1. monoclinic HfO2 in P21/c, vacancy of Hf next to a vacancy of O: PBE0 (remark: the host may rearrange around v_Hf–v_O(0)) (2−/0) level relative to the valence band maximum 2.05 eV
2. DyRu3B2 in P6/mmm: DFT-r2SCAN average Bader volume of Dy 15.0 Å3, average Bader volume of Ru 15.8 Å3, average Bader volume of B 7.9 Å3
3. In6ReO12 in R-3: r²SCAN and HSE06 high-frequency dielectric constant ε∞ 4.77, lattice contribution to the static dielectric constant 22.4, index of refraction (n) 2.18, n_max − n_min 0.065, normal-incidence reflectivity from ε∞ 0.138, electronic contribution to the polarizability 31.1 Å³ per formula unit
4. LiAlSi in F-43m, electrons: HSE06 with spin–orbit coupling Seebeck coefficient at 900 K and a carrier concentration of 1e+18 cm⁻³ -5 uV/K, Seebeck coefficient at 900 K and a carrier concentration of 1e+19 cm⁻³ -246 uV/K, Seebeck coefficient at 900 K and a carrier concentration of 1e+20 cm⁻³ -194 uV/K, Seebeck coefficient at 900 K and a carrier concentration of 1e+21 cm⁻³ -77 uV/K
5. Cd6SnS3Se4 in Cm, on the lattice of Pb6SnS3Se4: DFT-HSE06 calculated minimum direct band gap 1.736 eV
6. Fe5Co2Ni in F222: MACE-MPA-0 (machine-learned potential) (remark: without LO-TO splitting) highest-frequency Γ mode without LO–TO splitting 222 1/cm
7. RbTlPaCl6 in P-31c: r²SCAN+rVV10 shifted to the HSE06 gap threshold energy for direct absorption of 1 per micrometer 4.69 eV, calculated E_onset − Eg 1.35 eV, threshold energy for direct absorption of 10 per micrometer 6.17 eV, absorption coefficient at 589 nm from direct transitions 0.00 per μm, photovoltaic efficiency limit of a 0.5 μm film from direct optical transitions 0.2 %
8. SnGeSSe in P21/m, +1% biaxial strain in the (001) plane: B3LYP calculated electronic band gap 2.08 eV
9. Sc2GaVO6 in R3: r²SCAN+U energy separation to the next valence band of the same spin 0.02 eV
10. Ca2Ag2In in P4/mbm: DFT-r2SCAN Drude plasma energy ħΩ_p 4.56 eV, rms electron group velocity at EF 6.11 ×10⁵ m/s, ρλ 15.9 ×10⁻¹⁶ Ω m², ħω_p,min 4.21 eV, plasma frequency along the direction where it is highest 5.20 eV, ρ × λ (best axis) 13.4 ×10⁻¹⁶ Ω m²
11. Ti5Ir3 in Im-3m: DFT-HSE06 incompressibility 219 GPa
12. PbTeO3 in P41: DFT-r2SCAN Pb 6s orbital occupancy per atom 1.8, Pb 6s-band center vs. VBM (occupied states) -5.20 eV, Pb 6p orbital occupancy per atom 1.0, Pb 6p-band center vs. VBM (occupied states) -3.00 eV, Te 5s orbital occupancy per atom 1.3, Te 5s-band center vs. VBM (occupied states) -8.17 eV
13. NaMg2V3O10 in P-1: DFT-r2SCAN shear modulus μ 38.8 GPa, tensile modulus 99.7 GPa, Poisson ratio 0.29, crystal density 3.18 g/cc, bulk modulus (K) 76.6 GPa, A^U 0.37
14. scheelite-type calcium wolframate, +1.12% shear strain between [110] and [001]: HSE06+BSE binding energy of the first direct exciton 1.496 eV, lowest optically allowed excitonic transition energy 4.649 eV, BSE refractive index at 589 nm 2.018 [lab value: unstrained CaWO4 (scheelite, I41/a): refractive index 1.92 (at 589 nm, mean index)]
15. K3PmDy2Se6 in C2/m: r²SCAN+rVV10 electron m* (∥ b) 0.46 m_e, electron mass parallel to the a-axis 0.46 m_e, me* (⊥ ab) 0.72 m_e
16. 2H-niobium(IV) selenide: rev-vdW-DF2 crystal density 6.28 g/cc, energy relative to competing phases 10 meV per atom, electronic density of states at the Fermi level N(EF) 1.02 per eV per atom [lab value: density 6.3 g/cm³ (2H)]
17. ZnAlAsS in R3m, +3% biaxial strain in the (10-10) plane, other dimensions held: DFT-PBEsol (remark: doubtful) total (electronic + ionic) dielectric constant 11.6
18. ordered Ba0.5Ca0.5Eu2 in P4/mmm: SevenNet-l3i5 (machine-learned potential) lowest zone-center optical phonon frequency (negative if imaginary) 24.32 1/cm
19. Zn5GaAl6 in C2/m: DFT-r2SCAN Zn 3d orbital occupancy per atom 9.9, centre of gravity of the occupied Zn 3d states with respect to the Fermi energy -7.99 eV, Ga 4s orbital occupancy per atom 1.3, centre of gravity of the occupied Ga 4s states with respect to the Fermi energy -6.17 eV, Ga 4p orbital occupancy per atom 2.6, centre of gravity of the occupied Ga 4p states with respect to the Fermi energy -4.33 eV
20. LaNiAs in I41md, on the lattice of LaPtAs: DFT-HSE06 (remark: without LO-TO splitting) highest-frequency Γ mode without LO–TO splitting 189 1/cm
21. SbTeSe in C2/m: r²SCAN with spin–orbit coupling (remark: The undoped crystal's own electrons and holes change the coefficient by 10 μV/K or more up to 10¹⁹ per cm³ at 300 K, up to 10²⁰ at 600 K and up to 10²⁰ at 900 K, and the second set's often at heavier doping and lower temperature too. Those values, of which some even have their sign reversed, hang on the overlap, and on giving electrons and holes the same relaxation time. r2SCAN can close a real gap. HSE06 gives these bands a gap of 0.21 eV) intrinsic Seebeck coefficient at 300 K with DOS scattering -64 uV/K, intrinsic Seebeck coefficient at 600 K with DOS scattering -68 uV/K, intrinsic Seebeck coefficient at 900 K with DOS scattering -57 uV/K
22. LiNbOsSn in F-43m: optB88-vdW elastic stiffness coefficient c44 94.32 GPa, Poisson's ratio from the Hill-averaged bulk and shear moduli 0.314, polycrystalline longitudinal sound velocity 5.006 km s⁻¹, transverse acoustic velocity vT in polycrystalline form 2.609 km s⁻¹, ΘD (elastic) 343.8 K
23. VGa3 (100) surface in I4/mmm, 7.4 Å film: DFT-PBEsol surface formation energy 1.66 J m⁻²
24. ThUO4 in R-3m: r²SCAN+U energy above the hull (EAH) 15 meV per atom, crystal density 10.41 g/cc
25. LuGG garnet, Al interstitial defect (Al_{i}): a hydrogen-like model (on r²SCAN's band mass) (remark: a hydrogen-like estimate) depth of the donor charge transition level from the CBM 0.03 eV
26. SmCo2Be2 (213) surface in I4/mmm: DFT-r2SCAN surface formation energy 1.59 J m⁻²
27. Sn5BiSb4 in I4/mmm: r²SCAN+rVV10 reflectivity at 450 nm 87 %, reflectivity at 550 nm 86 %, reflectivity at 633 nm 86 %, reflectivity at 650 nm 86 %
28. TmNiGe3 in Cmmm: r²SCAN+rVV10 formation energy per atom -0.61 eV atom⁻¹
29. C4H4BrKN2O3 in P21/c: r²SCAN+rVV10 me* 7.20 m_e
30. Sc3PtAl3Si2 in P-62m: DFT-r2SCAN average interband contribution to Im(ε) in the 800–2500 nm range 19
31. MnCo2In3 in P4/mmm: SevenNet-l3i5 (machine-learned potential) (remark: doubtful: it relaxed to a cell whose proportions differ from the given one's by over 8%) atomic volume 16.2 Å³/atom
32. Gd3Sn7 (110) surface in Cmmm, Sn termination above Sn and Gd and, on the other side, Sn termination above Gd, Sn, Sn, Gd, Sn and Sn: DFT-r2SCAN average surface formation energy 0.83 J m⁻², average of the principal surface stresses (mean of both faces, tension positive) 1.0 N/m